First-principles data

We ran GGA-PBEsol on Ga5In3Sb8 (space group P3m1) and found that its conventional cell volume is 492.8 Å³ and its number of formula units Z is 1.
We ran HSE06 on trigonal TiTa<sub>2</sub>V<sub>3</sub>N<sub>6</sub> (space group P3m1) and found that its conventional cell volume is 112.2 Å³ and its number of atoms in the cell is 12.
When tetragonal CsNaNiF<sub>4</sub> (space group I4mm) is calculated with SevenNet-0 (machine-learned potential), the conventional cell volume (14 atoms) is 254.3 Å³ and the volume per atom is 18.17 Å³.
We ran r²SCAN on NiMnSe2 (space group R3m) and found that its conventional cell volume (hexagonal axes) is 242.2 Å³ and its number of atoms in the cell is 12.
When BaBe2O3 (space group Cmcm) is calculated with r²SCAN, the conventional cell volume is 326.6 Å³ and the number of atoms in the cell is 24.
When monoclinic Li<sub>2</sub>MgRuO<sub>4</sub> (space group P2/m) is calculated with r²SCAN, the conventional cell volume (Z = 1) is 73.76 Å³.
When orthorhombic TaPt<sub>2</sub>Si<sub>3</sub> (space group Pmc2<sub>1</sub>) is calculated with PET-OMat-S (machine-learned potential), the conventional cell volume (12 atoms) is 186.6 Å³.
We ran PET-MAD-S 1.6 (machine-learned potential) on cubic indium(III) nitride and found that its conventional cell volume (8 atoms) is 124.7 Å³.
When LuCu2O4 (space group I41/a) is calculated with SevenNet-l3i5 (machine-learned potential), the conventional cell volume is 299.7 Å³, the number of formula units Z is 4 and the volume per atom is 10.70 Å³.
When orthorhombic Zr<sub>2</sub>SiGe (space group Pmn2<sub>1</sub>) is calculated with HSE06, the conventional cell volume is 144.3 Å³ and the number of formula units Z is 2.
We ran r²SCAN on orthorhombic CaLaGe<sub>3</sub> (space group Fmmm) and found that its conventional cell volume is 1038 Å³ and its number of atoms in the cell is 40.
When titanium silicocarbide MAX phase is calculated with r²SCAN, the conventional cell volume (12 atoms) is 144.0 Å³.